Calculated properties

crystal & space group & method & remark & result \\
\hline
huntite-type ErAl3B4O12 & - & DFT (r2SCAN) & 4f moments left out & magnetic moment 0.00 μB/formula unit \\
Ba$_{2}$O$_{3}$Pb & P$\bar{1}$ & hybrid DFT (HSE06) & - & total spin moment per formula unit 0.00 μB \\
Ca$_{2}$N & Fd$\bar{3}$m & DFT (r2SCAN) & - & total spin moment per formula unit 0.00 μB \\
STe$_{2}$Y$_{2}$ & Immm & r2SCAN+rVV10 & - & magnetic moment per formula unit 0.00 μB \\
FNU & P4/nmm & DFT (r2SCAN) & - & total spin moment per formula unit 0.00 μB \\
Ca$_{4}$Cr$_{3}$MoO$_{12}$ & P1 & PBE+U & another spin order may be lower & total magnetic moment per formula unit 2.0 μB \\
cubic Laves phase PrPt$_{2}$ & - & DFT (PBE) & 4f moments left out & total magnetic moment 0.00 μB/formula unit \\
AlCrRu$_{2}$ & P4/mmm & DFT (r2SCAN) & - & total magnetic moment 0.00 μB per formula unit \\
cubic Al$_{3}$Pu & - & hybrid DFT (HSE06) & - & magnetic moment 0.00 μB per formula unit \\
AlCMnMo & P$\bar{3}$m1 & DFT (r2SCAN) & - & total magnetic moment per formula unit 0.00 μB \\
O$_{6}$Sn$_{2}$Zr & Cmmm & DFT (r2SCAN) & - & magnetic moment 0.00 μB per formula unit \\
Ga5As3Te3 & Pmm2 & hybrid DFT (HSE06) & - & net magnetic moment 0.00 μB per formula unit \\